DFT results

| crystal | symmetry | case | theory | remark | result |
|---|---|---|---|---|---|
| YAgBi2 | P4/nmm | - | r²SCAN+rVV10 | - | optical dielectric constant (real part, 633 nm) 2.0; imaginary permittivity ε″ at 633 nm 22 |
| amorphous Sn58In42 oxide | - | - | r²SCAN+rVV10 | a learned potential made the glass | harmonic lattice specific heat C_V at 100 K 0.159 kJ/(kg K); harmonic lattice specific heat C_V at 150 K 0.234 kJ/(kg K); harmonic lattice specific heat C_V at 200 K 0.292 kJ/(kg K); harmonic lattice specific heat C_V at 250 K 0.335 kJ/(kg K); harmonic lattice specific heat C_V at room temperature 0.367 kJ/(kg K); harmonic lattice specific heat C_V at 400 K 0.407 kJ/(kg K) |
| LaMg2VN4 | Pmn21 | - | r²SCAN | signs depend on the cell's orientation | second harmonic generation (SHG) coefficient d33 -14.2 pm/V; second harmonic generation (SHG) coefficient d31 13.2 pm/V; second harmonic generation (SHG) coefficient d32 5.19 pm/V |
| Ca2PdSn2 | P4/mbm | - | r²SCAN | - | 3d-projected local density of states at the Fermi level per eV per calcium atom 0.20; 4d-projected local density of states at the Fermi level per eV per palladium atom 0.20; 5s-projected local density of states at the Fermi level per eV per tin atom 0.033; 5p-projected local density of states at the Fermi level per eV per tin atom 0.24 |
| FrAg3S2 | P-3m1 | - | r²SCAN with spin–orbit coupling | - | spin-orbit-induced spin splitting in the valence band 0.00 meV; valence-band spin-splitting coefficient α 0.00 eV Å; spin-splitting energy ΔE (CB) 0.00 meV; conduction band spin splitting parameter α_c 0.00 eV Å |
| KMgP | P4/nmm | (103)-oriented surface, terminated by KP over Mg | r²SCAN | - | surface energy per unit area 0.5 J m⁻² |
| ordered ScIn1.5Ga1.5 | Pmmm | - | r²SCAN | - | density of states at the Fermi energy 0.42 per eV per atom |
| InSbSe2 | R-3m | - | r²SCAN+rVV10 | - | volume 27 Å³/atom |
| BeZn8As6 | Cmm2 | - | r²SCAN | - | modulus of rigidity (G) 36 GPa; Young's modulus of elasticity 92 GPa |
| La2ZnPtO6 | P21/c | - | r²SCAN | - | second-order elastic constant C11 243 GPa; second-order elastic constant C12 142 GPa; second-order elastic constant C13 139 GPa; second-order elastic constant C22 193 GPa; second-order elastic constant C23 127 GPa; second-order elastic constant C33 254 GPa |
| ordered In0.5Al0.5Sb | R3m | Al interstitial | HSE06 | further charges may be stable | transition level ε(1+/0) measured from the VBM 1.16 eV; transition level ε(1+/0) measured down from the CBM 0.00 eV |
| InGaAl2Sb4 | P-4m2 | - | PBEsol | - | bulk modulus B_0 51 GPa |